{"formula": "Sr4As2O", "sg": "I4/mmm", "case": "La(Sr) defect, crystallographic site 4c, frac. coords. [0, 0.5, 0]", "xc": "HSE06 hybrid DFT", "transition level above valence band (+1/0) [eV]": 1.83, "transition level below conduction band (+1/0) [eV]": 0.00}
{"formula": "CsSnSbS3", "sg": "P21/m", "xc": "r2SCAN+rVV10", "energy above hull [meV/atom]": 40, "cohesive energy [eV/atom]": 3.45, "density [g/cm³]": 4.49, "formation energy with spin-orbit coupling [eV/atom]": -0.730}
{"formula": "yttrium orthoniobate", "sg": "I41/amd", "case": "under +4.5% shear between [100] and [001]", "xc": "HSE06 hybrid DFT", "calculated smallest direct gap [eV]": 5.643, "experiment": "unstrained YNbO4 (C2/c): optical gap = 4.4 eV (luminescence excitation spectrum)"}
{"formula": "Nb3Co4Zn", "sg": "R-3m", "xc": "HSE06 hybrid DFT", "net magnetic moment [μB per atom]": 0.7}
{"formula": "Cs3Rb2KH6", "sg": "C2/m", "xc": "r2SCAN+rVV10", "mean electron effective mass [electron masses]": 0.51}
{"formula": "ordered InTe0.5S2.5", "sg": "P1", "xc": "r2SCAN meta-GGA", "remark": "signs depend on the cell's orientation", "second-harmonic coefficient (d16) [pm/V]": 5.77, "second-harmonic coefficient (d14) [pm/V]": 4.04, "second-harmonic coefficient (d22) [pm/V]": -2.60, "second-harmonic coefficient (d23) [pm/V]": 1.77}
{"formula": "HfGaAl", "sg": "P-6m2", "xc": "SCAN", "calculated band gap [eV]": 0.0}
{"formula": "Heusler TmCu2In", "xc": "r2SCAN meta-GGA", "mean Bader charge (Tm) [e]": 1.49, "mean Bader charge (Cu) [e]": -0.64, "mean Bader charge (In) [e]": -0.20}
{"formula": "strontium tungsten oxide", "sg": "C2/c", "case": "Ti(Sr) defect, 1 out of 4", "xc": "TASK", "calculated widest gap near the Fermi level [eV]": 3.650, "calculated gap between filled and empty levels [eV]": 0.459}
{"formula": "V11Al", "sg": "Immm", "xc": "r2SCAN meta-GGA", "states at the Fermi level [per eV per atom]": 1.25}
{"formula": "SrLaFeSnO6", "sg": "Pc", "case": "at 600 K", "xc": "r2SCAN+U", "lattice thermal conductivity within one 100 nm grain (a) [W/(m K)]": 1.9, "lattice thermal conductivity within one 100 nm grain (b) [W/(m K)]": 1.8, "lattice thermal conductivity within one 100 nm grain (c) [W/(m K)]": 2.0}
{"formula": "Ba6SnNb4O18", "sg": "R-3m", "case": "(10-14) facet, top layer BaO, then Ba, from the bulk band edges", "xc": "HSE06 hybrid DFT", "surface ionization energy [eV]": 5.7}
{"formula": "CaCN2 (01-12)/KMgF3 (100) stack", "xc": "r2SCAN+rVV10 with HSE06 band edges", "valence offset (film less substrate) [eV]": 3.73, "conduction offset (film less substrate) [eV]": -1.22}
{"formula": "Ta4GaGe", "sg": "P4/mcc", "xc": "r2SCAN meta-GGA", "states at the Fermi level [per eV per atom]": 0.47}
{"formula": "Na2Be2PAs", "sg": "P-6m2", "xc": "PET-OMat-S (machine-learned potential)", "lowest optical phonon at the zone centre (negative if imaginary) [cm⁻¹]": 78.49}
{"formula": "Fr2RbAsCl6", "sg": "Fm-3m", "xc": "HSE06 hybrid DFT", "calculated least direct gap [eV]": 4.29, "calculated band gap with spin-orbit coupling [eV]": 4.25, "calculated least direct gap with spin-orbit coupling [eV]": 4.25}
{"formula": "BaCaCdSb2", "sg": "Cmc21", "xc": "PET-OMAD-S (machine-learned potential)", "shear modulus (Hill average) [GPa]": 22.57, "Young's modulus (Hill average) [GPa]": 55.87, "Poisson's ratio (Hill average)": 0.238, "longitudinal speed of sound in a polycrystal [km/s]": 3.441, "transverse speed of sound in a polycrystal [km/s]": 2.019, "elastic Debye temperature [K]": 209.9}
{"formula": "K4SiSe2S2", "sg": "P21212", "case": "(101) surface", "xc": "r2SCAN+rVV10", "surface energy [J/m²]": 0.3}
{"formula": "Sr2CuFeO6", "sg": "Fm-3m", "xc": "HSE06 hybrid DFT", "sizes of the largest moments within atomic spheres (Fe) [μB]": 3.39, "sizes of the largest moments within atomic spheres (O) [μB]": 0.14}
{"formula": "Ag2Ni2AsO6", "sg": "C2/m", "case": "(13-1) surface", "xc": "RPBE", "remark": "relaxed again to a volume 8% larger than its try's", "adsorption energy of H by RPBE [eV]": -1.07, "adsorption energy of Cl by RPBE [eV]": -0.05, "adsorption energy of H less that of Cl by RPBE [eV]": -1.02}
{"formula": "Sn2SbSe", "sg": "R-3m", "xc": "r2SCAN+rVV10", "density [g/cm³]": 6.65, "energy above competing phases [meV/atom]": 83, "cohesive energy [eV/atom]": 3.27, "states at Fermi level [per eV per atom]": 0.62}
{"formula": "infinite-layer LaNiO2", "case": "(101) facet, top layer a half-occupied layer of O, then LaNiO", "xc": "r2SCAN meta-GGA", "work function [eV]": 3.1}
{"formula": "PbAg2GeS3Se", "sg": "P21", "xc": "PET-OMat-S (machine-learned potential)", "lowest optical phonon at the zone centre (negative if imaginary) [cm⁻¹]": 23.92}
{"formula": "Mg2AlCr3S8", "sg": "R-3m", "case": "(01-12) facet", "xc": "r2SCAN meta-GGA", "adsorption energy of whole CH4 in r2SCAN [eV]": -0.26}